Simulation summary

According to DFT-r2SCAN, Au₅Sn alloyed with Fe at 2 of 20 Au positions and Pb at 2 of 4 Sn positions (remark: it fails the test of stability) has a volume change on forming from the elements of -0.45 %, a heat of formation of 0.0423 eV/atom and an energy above competing phases of 0.0899 eV/atom. According to DFT-r2SCAN, AgIn₂ alloyed with Au at 2 of 8 Ag positions and Al at 5 of 16 In positions (remark: it fails the test of stability) has a volume change on forming from the elements of -1.25 %, a heat of formation of -0.0337 eV/atom and an energy above competing phases of 0.11 eV/atom. According to DFT-r2SCAN, crystalline Pt₅Al₃ has a volume change on forming from the elements of -6.42 %, a heat of formation of -740.8 kJ/mol and an energy above competing phases of -2.48 kJ/mol. At the DFT-r2SCAN level, Ni3Sn4 shows a volume change on forming from the elements of -12.47 %, a heat of formation of -165.48 kJ/mol and an energy above competing phases of -7.56 kJ/mol. According to DFT-r2SCAN, Ag₉In₄ alloyed with Cu at 7 of 36 Ag positions and Pb at 3 of 16 In positions has a volume change on forming from the elements of -5.98 %, a heat of formation of -0.00382 eV/atom and an energy above competing phases of 0.041 eV/atom. At the DFT-r2SCAN level, Ni2Al3 shows a volume change on forming from the elements of -1.73 %, a heat of formation of -309.5 kJ/mol and an energy above competing phases of -12.5 kJ/mol. According to DFT-r2SCAN, NiAl with Cu on 3 of 10 Ni sites has a volume change on forming from the elements of -9.78 %, a heat of formation of -0.5578 eV/atom and an energy above competing phases of 0.0086 eV/atom. At the DFT-r2SCAN level, Pd-substituted Au₁₀In₃ (6 of 20 Au sites) shows a volume change on forming from the elements of -7.81 %, a heat of formation of -0.2830 eV/atom and an energy above competing phases of -0.0131 eV/atom. According to DFT-r2SCAN, Zn-substituted Cu₅Sn₄ (3 of 15 Cu sites) has a volume change on forming from the elements of -4.39 %, a heat of formation of -0.0085 eV/atom and an energy above competing phases of 0.0529 eV/atom. According to DFT-r2SCAN, Ni3Al with Zn on 3 of 15 Ni sites and Pb on 1 of 5 Al sites (remark: it fails the test of stability) has a volume change on forming from the elements of -10.33 %, a heat of formation of -0.3113 eV/atom and an energy above competing phases of 0.0812 eV/atom. At the DFT-r2SCAN level, Cu₆Sn₅ alloyed with Pt at 6 of 12 Cu positions and Sb at 1 of 10 Sn positions shows a volume change on forming from the elements of -6.75 %, a heat of formation of -0.3716 eV/atom and an energy above competing phases of 0.0386 eV/atom. At the DFT-r2SCAN level, Sb-substituted Cu₆Sn₅ (1 of 10 Sn sites) shows a volume change on forming from the elements of -6.37 %, a heat of formation of -0.0290 eV/atom and an energy above competing phases of 0.013 eV/atom.